tetragonal manganese tantalum germanide (Mn2TaGe) (I4/mmm, no. 139)
functional: r²SCAN
CIE L*: 80
CIELAB a*: 1
yellowness (b*): 1
colour coordinate C* (CIELAB): 2

tetragonal intermetallic Pd3Pt2Au (P4/mmm, no. 123)
functional: r²SCAN
CIE L*: 87
CIELAB a*: 1
yellowness (b*): 4
colour coordinate C* (CIELAB): 4

tetragonal intermetallic ZrMnGa2 (P4/mmm, no. 123)
functional: r²SCAN
CIE L*: 77
CIELAB a*: -2
yellowness (b*): 3
colour coordinate C* (CIELAB): 3

FeCo2 (I4/mmm)
functional: r²SCAN
CIE L*: 83
CIELAB a*: -2
yellowness (b*): 3
colour coordinate C* (CIELAB): 4

tetragonal intermetallic YNb2Fe2 (I4/mmm, no. 139)
functional: r²SCAN
CIE L*: 79
CIELAB a*: -1
yellowness (b*): -1
colour coordinate C* (CIELAB): 1

tetragonal intermetallic Ti2Au6Al (P42/mnm, no. 136)
functional: r²SCAN
CIE L*: 72
CIELAB a*: 3
yellowness (b*): -3
colour coordinate C* (CIELAB): 4

rhombohedral intermetallic Zn3Ga4 (R-3, no. 148)
functional: r²SCAN
CIE L*: 97
CIELAB a*: 0.00
yellowness (b*): 0.00
colour coordinate C* (CIELAB): 0.00

Zr4AuGa (P4/mcc)
functional: r²SCAN
CIE L*: 80
CIELAB a*: 1
yellowness (b*): 6
colour coordinate C* (CIELAB): 6

monoclinic Y4SiPS2 (P2/m, no. 10)
functional: r²SCAN
CIE L*: 62
CIELAB a*: 1
yellowness (b*): 2
colour coordinate C* (CIELAB): 2

MnRu3Ga2 (Cmmm)
functional: r²SCAN
CIE L*: 73
CIELAB a*: 5
yellowness (b*): -5
colour coordinate C* (CIELAB): 7

tetragonal terbium ruthenium silicide (TbRu2Si2) (I4/mmm, no. 139)
functional: r²SCAN
CIE L*: 74
CIELAB a*: -3
yellowness (b*): 8
colour coordinate C* (CIELAB): 9

YMg4Cu2 (Cmmm)
functional: r²SCAN
CIE L*: 86
CIELAB a*: 2
yellowness (b*): 2
colour coordinate C* (CIELAB): 3

orthorhombic Sn2Se2S (Immm, no. 71)
functional: r2SCAN+rVV10
CIE L*: 71
CIELAB a*: -1
yellowness (b*): 2
colour coordinate C* (CIELAB): 2

ZrAg2Zn9 (R-3m)
functional: r²SCAN
CIE L*: 79
CIELAB a*: 4
yellowness (b*): -2
colour coordinate C* (CIELAB): 4

PdIrSe4 (P2/m)
functional: r2SCAN+rVV10
CIE L*: 79
CIELAB a*: -1
yellowness (b*): 7
colour coordinate C* (CIELAB): 7

tetragonal intermetallic La3Zn2In (P4/mmm, no. 123)
functional: r²SCAN
CIE L*: 83
CIELAB a*: -6
yellowness (b*): 1
colour coordinate C* (CIELAB): 6

monoclinic intermetallic Sr2Ag3Sn2 (C2/m, no. 12)
functional: r²SCAN
CIE L*: 81
CIELAB a*: -2
yellowness (b*): 5
colour coordinate C* (CIELAB): 5

tetragonal strontium nickel palladium germanide (Sr2Ni3PdGe4) (P-4m2, no. 115)
functional: r²SCAN
CIE L*: 78
CIELAB a*: 1
yellowness (b*): 12
colour coordinate C* (CIELAB): 12

tetragonal calcium palladium antimonide (Ca2Pd5Sb2) (P4/mmm, no. 123)
functional: r²SCAN
CIE L*: 79
CIELAB a*: -3
yellowness (b*): 5
colour coordinate C* (CIELAB): 6

tetragonal holmium nickel boride (HoNiB4) (I4/mmm, no. 139)
functional: r²SCAN
CIE L*: 75
CIELAB a*: 0.00
yellowness (b*): 6
colour coordinate C* (CIELAB): 6

tetragonal intermetallic Zr2Co (I4/mcm, no. 140)
functional: r²SCAN
CIE L*: 82
CIELAB a*: -2
yellowness (b*): 5
colour coordinate C* (CIELAB): 5

monoclinic intermetallic CaMg3Ir (P21/m, no. 11)
functional: r²SCAN
CIE L*: 83
CIELAB a*: 3
yellowness (b*): 3
colour coordinate C* (CIELAB): 4

monoclinic rhodium palladium antimonide (RhPdSb4) (P21/c, no. 14)
functional: r²SCAN
CIE L*: 82
CIELAB a*: -1
yellowness (b*): 2
colour coordinate C* (CIELAB): 3

monoclinic calcium gold phosphide (Ca3Au4P2) (C2/m, no. 12)
functional: r²SCAN
CIE L*: 75
CIELAB a*: -2
yellowness (b*): 2
colour coordinate C* (CIELAB): 3